DFT results

CdSiSb2 (I-42d) / r2SCAN + spin-orbit coupling (remark: The undoped crystal's own electrons and holes change the coefficient by 10 μV/K or more up to 10¹⁹ per cm³ at 900 K, and the second set's often at heavier doping and lower temperature too. Those values hang on the gap, and on giving electrons and holes the same relaxation time. r2SCAN usually makes a gap too narrow. HSE06 gives these bands a gap of 0.84 eV) / undoped Seebeck coefficient at 300 K: -502 μV/K / undoped Seebeck coefficient at 600 K: -248 μV/K / undoped Seebeck coefficient at 900 K: -169 μV/K
Sr3P6O6N8 (P-3), Er on Sr's site, site 1a at 0 0 0, in equilibrium with the phases into which the crystal would decompose / r2SCAN with HSE06 band edges / midgap formation energy: 2.24 eV
rhombohedral Rh$_4$Mg$_3$Ge (R$\bar{3}$m, rhombohedral) / r²SCAN / closest Rh–Ge contact distance: 2.53 Å / closest Mg–Rh contact distance: 2.60 Å
Ag5Cu6Al (Cm) / r²SCAN (remark: doubtful) / DOS within ~0.4 eV of E$_F$: 0.262 states/eV per atom
TaCuTe5 (Cmcm) / rVV10 / calculated energy gap: 0.00 eV
skutterudite Ge$_3$Ir$_2$S$_3$ / r²SCAN / E_above_hull: 0.0 meV atom⁻¹ / atomization energy per atom: 4.93 eV per atom / volumetric mass density: 8.01 g/cc / formation energy with SOC: -0.582 eV per atom; vs lab value: IrGe1.5S1.5 (alloy, skutterudite-type): density = 8.12 g/cm³ (298 K, X-ray diffraction)
cubic InNiCoTi (F$\bar{4}$3m, cubic) / r²SCAN / ε$_2$^inter(3 eV): 22 / ε$_2$^inter(5 eV): 8.8
tetragonal Ir$_4$RhSc$_5$ (P4/mmm, tetragonal) / r²SCAN / Sc-3d N(E$_F$) per eV per Sc atom: 0.10 / Rh-4d N(E$_F$) per eV per Rh atom: 0.25 / Ir-5d N(E$_F$) per eV per Ir atom: 0.22
orthorhombic Zn$_5$Au$_2$Y (Immm, orthorhombic) / r²SCAN / elastic stiffness C44: 30.7 GPa / elastic stiffness C55: 50.4 GPa / elastic stiffness C66: 38.6 GPa
rhombohedral OsCdCa$_2$O$_6$ (R3, rhombohedral), 189Os Mössbauer resonance / r²SCAN / δ(Os) relative to the ¹⁸⁹Ir source: -0.90 mm/s
orthorhombic CaIrO$_3$ (calcium iridate) (Cmcm, orthorhombic), interstitial Ca diffusion, path: the easiest / r2SCAN on a learned potential's paths / migration barrier: 1.07 eV
rhombohedral In$_2$AgF$_7$ (R$\bar{3}$m, rhombohedral) / r²SCAN / E$_{form}$: -2.43 eV per atom